First-principles data

SG4 gives Zr₄SnC₂As [P6̄m2] a unit cell volume of 134.4 Å³ and a number of atoms in the cell of 8.

GGA-PBEsol gives LaIr₂Zn₂ [I4/mmm] a cell volume V (Z = 2) of 180.7 Å³.

GGA-PBE gives Cu₂TlTe₂ [I4/mmm] a cell volume (Z = 2) of 253.9 Å³.

r2SCAN+rVV10 predicts that alpha-SrSiO3 [C2/c] has a cell volume V of 883.8 Å³, a number of formula units Z of 12 and a volume per atom of 14.73 Å³.

r2SCAN+SOC gives LaRuCoAs₂ [I4̄m2] a unit cell volume of 184.3 Å³ and a number of atoms in the cell of 10.

PET-OMat-S (machine-learned potential) predicts that PbGe [F4̄3m] has a unit-cell volume (8 atoms) of 268.3 Å³.

r2SCAN+D3(BJ) predicts that NbMo₂S₅Se [Cm] has a volume of the conventional unit cell (Z = 2) of 335.4 Å³.

LAK gives Ta3Ni [Pm-3n] a volume of the unit cell (8 atoms) of 135.9 Å³.

GGA-PBE predicts that TaMo3N4 [R-3m] has a volume of the conventional unit cell (hexagonal axes) of 249.1 Å³, a number of formula units Z of 3 and a volume per atom of 10.38 Å³.

PET-OMat-S (machine-learned potential) predicts that NiPt₂Fe₃ [C2/m] has a cell volume V of 158.1 Å³ and a number of atoms in the cell of 12.

r²SCAN predicts that Ba₄Y₂Cu₆NiO₁₅ [Amm2] has a cell volume (56 atoms) of 744.2 Å³ and a volume per atom of 13.29 Å³.

r2SCAN+rVV10 predicts that PtSnS [Pca2₁] has a unit cell volume (12 atoms) of 231.1 Å³.

Stillinger-Weber (force field) gives Cd₂HgSSeTe [C2] a cell volume V (Z = 4) of 687.1 Å³ and a volume per atom of 28.63 Å³.

r²SCAN predicts that YNi₆Ga₄ [P6̄m2] has a cell volume V of 148.6 Å³ and a number of formula units Z of 1.

GGA-PBE predicts that Rh₂SbSe₈ [P1̄] has a unit cell volume (11 atoms) of 250.3 Å³ and a volume per atom of 22.76 Å³.

PET-MAD-S 1.6 (machine-learned potential) gives Ba₂N₆BrCl [Pm] a cell volume of 200.7 Å³ and a number of atoms in the cell of 10.